Computed values

Q: What does a study of an altermagnet's splitting in HSE06 (with r2SCAN's k-mesh correction) give for CuF3 (copper(III) fluoride) (Fd-3m) (remark: from a coarse k-mesh)?
A: The HSE06 mean altermagnetic band splitting is 0.037 eV.

Task: estimate the PBEsol+DMFT at 600 K result for Cr3IrO8 (Cmmm) (double counting: following, kelvin: 600).
Answer: smaller of the magnetic-ion shares of the valence and conduction band edge states in DMFT, taken as 0 when no gap exists or a wide band sets it 0.0 % and DMFT average long-lived local moment per Cr atom 2.7 μ_B

Q: What does RPBE give for CdAs2 (I4122) (-2.4% biaxial strain in the (001) plane, other dimensions held)?
A: The elastic strain energy is 8.924 meV per atom and the average of the two in-plane principal stresses (tension taken as positive) is -1.758 GPa.

Q: What does vdW-DF3-opt2 give for Mg4O3(OH)2 (P-3m1)?
A: The exfoliation energy is 33.9 meV Å⁻², the IP of the freestanding monolayer is 3.83 eV, the areal magnetization of an isolated monolayer is 0 μB per nm², the computed smallest direct bandgap minus fundamental bandgap of an isolated layer is 0.00 eV and the computed bandgap difference ΔE_g (isolated layer minus bulk crystal) is -1.97 eV.